According to PBEsol, Pb2HfZrO6 [P4/mmm, tetragonal] has a cell volume of 140.4 Å³ and a number of formula units Z of 1. At the PET-OMat-S (machine-learned potential) level, In2AlP2As [P3m1] shows a cell volume of 152.5 Å³ and a number of formula units Z of 1. At the PBEsol level, Mo5Sn [Cmmm, orthorhombic] shows a cell volume (12 atoms) of 192.2 Å³. At the LDA level, AlN [P63/mmc] shows a cell volume (4 atoms) of 59.14 Å³. At the r²SCAN level, YV2Co2 [I4/mmm] shows a cell volume (10 atoms) of 154.2 Å³. At the SevenNet-l3i5+D3(BJ) (machine-learned potential) level, Ba3In3Ge2SbO14 [P321, trigonal] shows a cell volume (Z = 1) of 374.9 Å³. At the r²SCAN level, LaMgGaGe2 [P3m1, trigonal] shows a cell volume (5 atoms) of 118.0 Å³ and a volume per atom of 23.60 Å³. At the MACE-MPA-0 (machine-learned potential) level, B1 hafnium carbide shows a cell volume of 100.6 Å³, a number of formula units Z of 4 and a volume per atom of 12.57 Å³. At the r2SCAN+rVV10 level, Cs3BiO3 [P213, cubic] shows a cell volume (Z = 4) of 760.2 Å³. At the MACE-MPA-0 (machine-learned potential) level, HfAu4Zn [C2/m, monoclinic] shows a cell volume of 215.4 Å³ and a number of formula units Z of 2. According to r²SCAN, Sc3NbN4 [P63/mmc] has a cell volume of 176.6 Å³ and a number of atoms in the cell of 16. According to HSE06, Ir4PdAuZn6 [I4/mmm, tetragonal] has a cell volume of 336.1 Å³ and a number of formula units Z of 2.